Calculated properties

Calculations on Ca2Au3Ga4Bi (P-4m2, no. 115) with r2SCAN yield a 450 nm reflectance of 56 %, a 550 nm reflectance of 58 %, a 633 nm reflectance of 62 % and a 650 nm reflectance of 62 %.
Calculations on BaPdGe3 (Cmcm, no. 63) with r2SCAN yield a 450 nm reflectance of 52 %, a 550 nm reflectance of 53 %, a 633 nm reflectance of 54 % and a 650 nm reflectance of 55 %.
With r2SCAN, we obtain for CaIrIn2Ga2 (Pmma) a 450 nm reflectance of 59 %, a 550 nm reflectance of 59 %, a 633 nm reflectance of 55 % and a 650 nm reflectance of 54 %.
With r2SCAN+rVV10, we obtain for NiSbTe3 (C2/m, no. 12) a 450 nm reflectance of 57 %, a 550 nm reflectance of 57 %, a 633 nm reflectance of 57 % and a 650 nm reflectance of 57 %.
With r2SCAN, we obtain for Mg5RhPd6 (Immm, no. 71) a 450 nm reflectance of 59 %, a 550 nm reflectance of 65 %, a 633 nm reflectance of 66 % and a 650 nm reflectance of 66 %.
With r2SCAN, we obtain for Ti4InAlC2 (P-6m2, no. 187) a 450 nm reflectance of 47 %, a 550 nm reflectance of 49 %, a 633 nm reflectance of 49 % and a 650 nm reflectance of 48 %.
With r2SCAN, we obtain for PdPtGe2 (Pmc21) a 450 nm reflectance of 53 %, a 550 nm reflectance of 54 %, a 633 nm reflectance of 52 % and a 650 nm reflectance of 52 %.
Calculations on Ag4In2Al (Cm, no. 8) with r2SCAN yield a 450 nm reflectance of 79 %, a 550 nm reflectance of 77 %, a 633 nm reflectance of 77 % and a 650 nm reflectance of 77 %.
Calculations on Ba2Pd2Al (Fdd2, no. 43) with r2SCAN yield a 450 nm reflectance of 42 %, a 550 nm reflectance of 46 %, a 633 nm reflectance of 54 % and a 650 nm reflectance of 55 %.
Calculations on SmMg2Cu9 (P63/mmc, no. 194) with r2SCAN yield a 450 nm reflectance of 60 %, a 550 nm reflectance of 64 %, a 633 nm reflectance of 76 % and a 650 nm reflectance of 78 %.
With r2SCAN, we obtain for Ba2AgIn3Ge4 (P-4m2, no. 115) a 450 nm reflectance of 54 %, a 550 nm reflectance of 54 %, a 633 nm reflectance of 53 % and a 650 nm reflectance of 52 %.
With r2SCAN, we obtain for TiMnAu4 (P4/mmm, no. 123) a 450 nm reflectance of 48 %, a 550 nm reflectance of 48 %, a 633 nm reflectance of 47 % and a 650 nm reflectance of 47 %.